DFT results

r2SCAN+DMFT at 600 K with a fixed double counting predicts that the Li-Pd compound LiPd7 (space group Fm-3m, No. 225) has a resistivity's change with a tenth of the assumed scattering rate of 83 %. r2SCAN+DMFT at 600 K gives Ba4ScCrW2O12 (space group R-3m) (double counting: following, bands: r2scan, kelvin: 600) a resistivity's change with a tenth of the assumed scattering rate of 50 %.